First-principles data

When BiY<sub>2</sub>Sb (space group #141) is calculated with r2SCAN+rVV10, the imaginary part of the dielectric constant due to interband transitions at 0.5 eV is 3.6, the imaginary part of the dielectric constant due to interband transitions at 0.75 eV is 0.74, the imaginary part of the dielectric constant due to interband transitions at 1 eV is 8.2, the imaginary part of the dielectric constant due to interband transitions at 1.25 eV is 15, the imaginary part of the dielectric constant due to interband transitions at 1.5 eV is 14 and the imaginary part of the dielectric constant due to interband transitions at 2 eV is 12.

When AlPt<sub>6</sub>Ba<sub>2</sub>Ge (space group #12) is calculated with r²SCAN, the imaginary part of the dielectric constant due to interband transitions at 0.5 eV is 48, the imaginary part of the dielectric constant due to interband transitions at 0.75 eV is 28, the imaginary part of the dielectric constant due to interband transitions at 1 eV is 21, the imaginary part of the dielectric constant due to interband transitions at 1.25 eV is 20, the imaginary part of the dielectric constant due to interband transitions at 1.5 eV is 20 and the imaginary part of the dielectric constant due to interband transitions at 2 eV is 20.

When GaZrHf<sub>2</sub> (space group #123) is calculated with r²SCAN, the imaginary part of the dielectric constant due to interband transitions at 3 eV is 16 and the imaginary part of the dielectric constant due to interband transitions at 5 eV is 8.5.

When CuRh<sub>3</sub>Sr<sub>2</sub>As<sub>4</sub> (space group #115) is calculated with r²SCAN, the imaginary part of the dielectric constant due to interband transitions at 3 eV is 5.9 and the imaginary part of the dielectric constant due to interband transitions at 5 eV is 7.6.

When Al<sub>6</sub>CuPdBa<sub>2</sub> (space group #166) is calculated with r²SCAN, the imaginary part of the dielectric constant due to interband transitions at 3 eV is 15 and the imaginary part of the dielectric constant due to interband transitions at 5 eV is 4.2.

We ran r2SCAN+rVV10 on BiTeS (space group #12) and found that its imaginary part of the dielectric constant due to interband transitions at 0.5 eV is 0.09, its imaginary part of the dielectric constant due to interband transitions at 0.75 eV is 23, its imaginary part of the dielectric constant due to interband transitions at 1 eV is 18, its imaginary part of the dielectric constant due to interband transitions at 1.25 eV is 9.5, its imaginary part of the dielectric constant due to interband transitions at 1.5 eV is 8.3 and its imaginary part of the dielectric constant due to interband transitions at 2 eV is 7.5.

When PdNbSi (space group #62) is calculated with r²SCAN, the imaginary part of the dielectric constant due to interband transitions at 0.5 eV is 52, the imaginary part of the dielectric constant due to interband transitions at 0.75 eV is 28, the imaginary part of the dielectric constant due to interband transitions at 1 eV is 23, the imaginary part of the dielectric constant due to interband transitions at 1.25 eV is 26, the imaginary part of the dielectric constant due to interband transitions at 1.5 eV is 30 and the imaginary part of the dielectric constant due to interband transitions at 2 eV is 23.

When InNiTb (space group #189) is calculated with r²SCAN, the imaginary part of the dielectric constant due to interband transitions at 0.5 eV is 38, the imaginary part of the dielectric constant due to interband transitions at 0.75 eV is 32, the imaginary part of the dielectric constant due to interband transitions at 1 eV is 33, the imaginary part of the dielectric constant due to interband transitions at 1.25 eV is 21, the imaginary part of the dielectric constant due to interband transitions at 1.5 eV is 20 and the imaginary part of the dielectric constant due to interband transitions at 2 eV is 20.

We ran r²SCAN on YCu4Ag (space group F-43m) and found that its imaginary part of the dielectric constant due to interband transitions at 0.5 eV is 143, its imaginary part of the dielectric constant due to interband transitions at 0.75 eV is 53, its imaginary part of the dielectric constant due to interband transitions at 1 eV is 16, its imaginary part of the dielectric constant due to interband transitions at 1.25 eV is 9.4, its imaginary part of the dielectric constant due to interband transitions at 1.5 eV is 11 and its imaginary part of the dielectric constant due to interband transitions at 2 eV is 21.

We ran r²SCAN on Al<sub>3</sub>CuLa<sub>3</sub>Ge<sub>2</sub> (space group #189) and found that its imaginary part of the dielectric constant due to interband transitions at 3 eV is 16 and its imaginary part of the dielectric constant due to interband transitions at 5 eV is 6.8.

We ran r²SCAN on Ba2Mg12Zn5 (space group R-3m) and found that its imaginary part of the dielectric constant due to interband transitions at 3 eV is 7.2 and its imaginary part of the dielectric constant due to interband transitions at 5 eV is 1.7.

When RhLaGeSi<sub>2</sub> (space group #107) is calculated with r²SCAN, the imaginary part of the dielectric constant due to interband transitions at 3 eV is 17 and the imaginary part of the dielectric constant due to interband transitions at 5 eV is 9.7.

We ran r²SCAN on Al<sub>2</sub>Zn<sub>3</sub>Ba (space group #63) and found that its imaginary part of the dielectric constant due to interband transitions at 0.5 eV is 68, its imaginary part of the dielectric constant due to interband transitions at 0.75 eV is 45, its imaginary part of the dielectric constant due to interband transitions at 1 eV is 39, its imaginary part of the dielectric constant due to interband transitions at 1.25 eV is 43, its imaginary part of the dielectric constant due to interband transitions at 1.5 eV is 42 and its imaginary part of the dielectric constant due to interband transitions at 2 eV is 33.

When Al<sub>2</sub>MoV<sub>5</sub> (space group #115) is calculated with r²SCAN, the imaginary part of the dielectric constant due to interband transitions at 3 eV is 22 and the imaginary part of the dielectric constant due to interband transitions at 5 eV is 9.9.

We ran r²SCAN on PuCdRb<sub>2</sub>O<sub>6</sub> (space group #225) and found that its imaginary part of the dielectric constant due to interband transitions at 3 eV is 5.8 and its imaginary part of the dielectric constant due to interband transitions at 5 eV is 8.0.

We ran r²SCAN on V2Mn3Ga3 (space group Immm) and found that its imaginary part of the dielectric constant due to interband transitions at 0.5 eV is 30, its imaginary part of the dielectric constant due to interband transitions at 0.75 eV is 30, its imaginary part of the dielectric constant due to interband transitions at 1 eV is 31, its imaginary part of the dielectric constant due to interband transitions at 1.25 eV is 27, its imaginary part of the dielectric constant due to interband transitions at 1.5 eV is 27 and its imaginary part of the dielectric constant due to interband transitions at 2 eV is 25.

We ran r²SCAN on Ga<sub>5</sub>AgRu<sub>4</sub> (space group #123) and found that its imaginary part of the dielectric constant due to interband transitions at 0.5 eV is 69, its imaginary part of the dielectric constant due to interband transitions at 0.75 eV is 25, its imaginary part of the dielectric constant due to interband transitions at 1 eV is 15, its imaginary part of the dielectric constant due to interband transitions at 1.25 eV is 13, its imaginary part of the dielectric constant due to interband transitions at 1.5 eV is 11 and its imaginary part of the dielectric constant due to interband transitions at 2 eV is 13.

When AlZrPd<sub>2</sub> (space group #123) is calculated with r²SCAN, the imaginary part of the dielectric constant due to interband transitions at 3 eV is 7.1 and the imaginary part of the dielectric constant due to interband transitions at 5 eV is 9.4.

We ran r²SCAN on AuSr<sub>2</sub>Ge<sub>2</sub>Si (space group #69) and found that its imaginary part of the dielectric constant due to interband transitions at 3 eV is 12 and its imaginary part of the dielectric constant due to interband transitions at 5 eV is 7.2.

We ran r²SCAN on ordered In<sub>0.375</sub>Ga<sub>0.625</sub> (space group #123) and found that its imaginary part of the dielectric constant due to interband transitions at 3 eV is 4.7 and its imaginary part of the dielectric constant due to interband transitions at 5 eV is 0.85.

We ran r²SCAN on ZnPtRhTi (space group #216) and found that its imaginary part of the dielectric constant due to interband transitions at 3 eV is 23 and its imaginary part of the dielectric constant due to interband transitions at 5 eV is 9.3.

We ran r²SCAN on Ag4Au4Ge (space group I4/mmm) and found that its imaginary part of the dielectric constant due to interband transitions at 0.5 eV is 92, its imaginary part of the dielectric constant due to interband transitions at 0.75 eV is 62, its imaginary part of the dielectric constant due to interband transitions at 1 eV is 46, its imaginary part of the dielectric constant due to interband transitions at 1.25 eV is 35, its imaginary part of the dielectric constant due to interband transitions at 1.5 eV is 25 and its imaginary part of the dielectric constant due to interband transitions at 2 eV is 10.

When InMgF<sub>6</sub> (space group #225) is calculated with r²SCAN, the imaginary part of the dielectric constant due to interband transitions at 3 eV is 0.01 and the imaginary part of the dielectric constant due to interband transitions at 5 eV is 0.00.

We ran r2SCAN+rVV10 on Sn<sub>2</sub>AgSbTe<sub>4</sub> (space group #10) and found that its imaginary part of the dielectric constant due to interband transitions at 0.5 eV is 66, its imaginary part of the dielectric constant due to interband transitions at 0.75 eV is 76, its imaginary part of the dielectric constant due to interband transitions at 1 eV is 80, its imaginary part of the dielectric constant due to interband transitions at 1.25 eV is 64, its imaginary part of the dielectric constant due to interband transitions at 1.5 eV is 40 and its imaginary part of the dielectric constant due to interband transitions at 2 eV is 25.

When Ni6PdAl (space group P4/mmm) is calculated with r²SCAN, the imaginary part of the dielectric constant due to interband transitions at 0.5 eV is 80, the imaginary part of the dielectric constant due to interband transitions at 0.75 eV is 55, the imaginary part of the dielectric constant due to interband transitions at 1 eV is 44, the imaginary part of the dielectric constant due to interband transitions at 1.25 eV is 32, the imaginary part of the dielectric constant due to interband transitions at 1.5 eV is 25 and the imaginary part of the dielectric constant due to interband transitions at 2 eV is 20.

We ran r²SCAN on TaZnGa (space group Amm2) and found that its imaginary part of the dielectric constant due to interband transitions at 0.5 eV is 45, its imaginary part of the dielectric constant due to interband transitions at 0.75 eV is 38, its imaginary part of the dielectric constant due to interband transitions at 1 eV is 38, its imaginary part of the dielectric constant due to interband transitions at 1.25 eV is 31, its imaginary part of the dielectric constant due to interband transitions at 1.5 eV is 26 and its imaginary part of the dielectric constant due to interband transitions at 2 eV is 23.

We ran r²SCAN on Na2Ag3Cd (space group R-3m) and found that its imaginary part of the dielectric constant due to interband transitions at 0.5 eV is 112, its imaginary part of the dielectric constant due to interband transitions at 0.75 eV is 109, its imaginary part of the dielectric constant due to interband transitions at 1 eV is 47, its imaginary part of the dielectric constant due to interband transitions at 1.25 eV is 33, its imaginary part of the dielectric constant due to interband transitions at 1.5 eV is 17 and its imaginary part of the dielectric constant due to interband transitions at 2 eV is 6.1.

We ran r²SCAN on IrRhGe<sub>2</sub> (space group #11) and found that its imaginary part of the dielectric constant due to interband transitions at 3 eV is 13 and its imaginary part of the dielectric constant due to interband transitions at 5 eV is 12.

We ran r²SCAN on palladinite (PdO) and found that its imaginary part of the dielectric constant due to interband transitions at 0.5 eV is 4.6, its imaginary part of the dielectric constant due to interband transitions at 0.75 eV is 1.6, its imaginary part of the dielectric constant due to interband transitions at 1 eV is 0.96, its imaginary part of the dielectric constant due to interband transitions at 1.25 eV is 0.92, its imaginary part of the dielectric constant due to interband transitions at 1.5 eV is 3.7 and its imaginary part of the dielectric constant due to interband transitions at 2 eV is 11.

When Sc<sub>3</sub>MgY<sub>3</sub>Se<sub>8</sub> (space group #166) is calculated with r²SCAN, the imaginary part of the dielectric constant due to interband transitions at 3 eV is 0.35 and the imaginary part of the dielectric constant due to interband transitions at 5 eV is 8.7.

We ran r²SCAN on Au<sub>2</sub>AgCa<sub>3</sub> (space group #65) and found that its imaginary part of the dielectric constant due to interband transitions at 0.5 eV is 17, its imaginary part of the dielectric constant due to interband transitions at 0.75 eV is 4.7, its imaginary part of the dielectric constant due to interband transitions at 1 eV is 2.3, its imaginary part of the dielectric constant due to interband transitions at 1.25 eV is 2.4, its imaginary part of the dielectric constant due to interband transitions at 1.5 eV is 5.0 and its imaginary part of the dielectric constant due to interband transitions at 2 eV is 7.3.

When Co<sub>6</sub>ZrGe<sub>6</sub> (space group #191) is calculated with r²SCAN, the imaginary part of the dielectric constant due to interband transitions at 3 eV is 15 and the imaginary part of the dielectric constant due to interband transitions at 5 eV is 14.